Simulation summary

compound  symmetry  theory  result
MgTa2O6  P42/mnm  PET-OMat-S+D3(BJ) (machine-learned potential)  conventional cell volume (Z = 2) 207.6 Å³
CoNi3  R-3m, No. 166  PET-OMat-S (machine-learned potential)  conventional cell volume (hexagonal axes) 129.3 Å³; number of atoms in the cell 12